| Formula | Space group | Functional | Remark | Result |
|---|---|---|---|---|
| WMn2B4 | Immm | r²SCAN | - | conventional cell volume 119.4 Å³; number of atoms in the cell 14 |
| Ba6RhPdIn | P312, #149 | r²SCAN | - | conventional cell volume 435.5 Å³; number of atoms in the cell 9 |
| Zr2PtZn | P4mm, #99 | MACE-MPA-0 (machine-learned potential) | - | conventional cell volume (4 atoms) 74.94 Å³ |
| Pd4Al3 | Immm | EAM (force field) | doubtful: it relaxed to a cell whose proportions differ from the given one's by over 8% | conventional cell volume (Z = 2) 217.2 Å³ |
| In3Ti2SnO6 | C2/m, #12 | HSE06 | doubtful: the cell isn't fully relaxed | conventional cell volume (24 atoms) 352.9 Å³; volume per atom 14.70 Å³ |
| SrScIn | P4/nmm, #129 | r2SCAN+SOC | - | conventional cell volume 194.0 Å³; number of atoms in the cell 6 |
| B2 YMg | Pm-3m | vdW-DF2 | - | conventional cell volume 55.84 Å³; number of formula units Z 1 |
| SrBe2CrN4 | P31c, #159 | r²SCAN | - | conventional cell volume (16 atoms) 192.5 Å³ |
| FeCrWO6 | P-421m, #113 | PBE+U | - | conventional cell volume 196.0 Å³; number of atoms in the cell 18 |
| TiSnSe4 | P2/m, #10 | PBE+D3(BJ) | - | conventional cell volume (6 atoms) 139.4 Å³ |
| AlB5N6 | Amm2, #38 | GFN1-xTB (tight binding) | doubtful: it relaxed to a cell whose proportions differ from the given one's by over 8% | conventional cell volume 262.9 Å³; number of atoms in the cell 24; volume per atom 10.96 Å³ |
| HfZr3C2N2 | Cmmm | PET-OMAD-S (machine-learned potential) | - | conventional cell volume 193.9 Å³; number of atoms in the cell 16 |
| LiCu2P | P-3m1, #164 | r²SCAN | - | conventional cell volume 103.6 Å³; number of atoms in the cell 8 |
| vanadium ditelluride (VTe2) | P-3m1, #164 | BEEF-vdW | - | conventional cell volume 82.14 Å³; number of formula units Z 1; volume per atom 27.38 Å³ |
| Zr5B4 | R-3m, #166 | GAM | - | conventional cell volume (hexagonal axes, 27 atoms) 413.2 Å³ |
| Si2GeO6 | C2 | rev-vdW-DF2 | - | conventional cell volume (18 atoms) 229.3 Å³ |